Simulation summary

Ba₂UCuO₆ [I4/m]; CHGNet 0.3.0 (machine-learned potential); unit cell volume: 307.4 Å³; number of formula units Z: 2
Fe₂Te₃Se [Pm]; PET-OMat-S (machine-learned potential); unit cell volume: 120.6 Å³; number of formula units Z: 1
YLu₃Cu₄C₄ [Cmmm]; r2SCAN; unit cell volume: 721.9 Å³; number of atoms in the cell: 48
SnCdSe2 [R-3m]; PBEsol; unit cell volume (hexagonal axes, Z = 3): 290.8 Å³
LiNaNb2Se6 [Pmm2]; vdW-DF3-opt2; unit cell volume: 279.6 Å³; number of formula units Z: 1; volume per atom: 27.96 Å³
Na3Ag3SbAs [R3m]; HSE06; unit cell volume (hexagonal axes, 24 atoms): 604.4 Å³
ordered Cd₀.₅Zn₀.₅Se [I4̄2d]; HSE06; unit cell volume (16 atoms): 414.3 Å³
Pd₂Ag₂Al [Fmmm]; PET-OMAD-S (machine-learned potential); unit cell volume: 302.3 Å³; number of atoms in the cell: 20
Pb₂ZrNbO₆ [P4mm]; SevenNet-l3i5 (machine-learned potential); unit cell volume: 146.4 Å³; number of atoms in the cell: 10
TiV14W [Cmmm]; r2SCAN; unit cell volume: 438.7 Å³; number of formula units Z: 2; volume per atom: 13.71 Å³
silver zinc tin sulfide (Ag₂ZnSnS₄) [I4̄2m]; HSE06+D3; unit cell volume (16 atoms): 355.0 Å³; volume per atom: 22.19 Å³
Pb₄CdS₂Se₃ [Cm]; PBEsol; unit cell volume: 520.1 Å³; number of atoms in the cell: 20
Ti₃SiGe [Cmcm]; r2SCAN; unit cell volume: 332.5 Å³; number of formula units Z: 4; volume per atom: 16.62 Å³
ordered Ba₀.₅Sr₀.₅O [R3̄m]; MACE-MPA-0 (machine-learned potential); unit cell volume (hexagonal axes, 12 atoms): 235.3 Å³
Hf₄AlGeB₂ [Amm2]; PBEsol; unit cell volume (Z = 2): 273.5 Å³
SmGaTe₂ [R3̄m]; r2SCAN; unit cell volume (hexagonal axes, 12 atoms): 388.0 Å³
HfMo₂SnS₈ [C2/m]; PET-OMAD-S (machine-learned potential); unit cell volume: 488.9 Å³; number of formula units Z: 2
K₆ThB₄₈ [Pm3̄m]; r2SCAN; unit cell volume (55 atoms): 586.9 Å³; volume per atom: 10.67 Å³
Pd₃CuGa₄ [R3]; r2SCAN; unit cell volume (hexagonal axes, Z = 3): 347.3 Å³
Ca₂In₂O₅ [Ima2]; r2SCAN; unit cell volume (36 atoms): 510.0 Å³
Fe3PdN [Pm-3m]; r2SCAN; unit cell volume (Z = 1): 56.90 Å³
CaF2-type platinum dialuminide; r2SCAN; unit cell volume (12 atoms): 205.8 Å³
AlRu₇ [Fm3̄m]; SOGGA; unit cell volume (Z = 4): 426.2 Å³
TaMn₃ [R3̄m]; r2SCAN; unit cell volume (hexagonal axes, Z = 9): 501.8 Å³
U₃Ru₄P₄ [Immm]; r2SCAN; unit cell volume: 352.9 Å³; number of formula units Z: 2
wurtzite zinc telluride; PBEsol; unit cell volume: 111.7 Å³; number of formula units Z: 2
ZrWN₂ [P3̄m1]; WC; unit cell volume (4 atoms): 43.92 Å³
foordite tin niobate; vdW-DF-cx; unit cell volume: 464.0 Å³; number of atoms in the cell: 36
C₁₄H₁₂N₂O₅ [P1̄]; r2SCAN+rVV10; unit cell volume: 611.8 Å³; number of atoms in the cell: 66
HgSO4 [F-43m]; WC; unit cell volume (Z = 4): 612.3 Å³
PdNiP [P6̄2m]; PBEsol; unit cell volume (9 atoms): 110.2 Å³; volume per atom: 12.24 Å³
Zr4TiN5 [R-3m]; WC; unit cell volume (hexagonal axes, 30 atoms): 342.7 Å³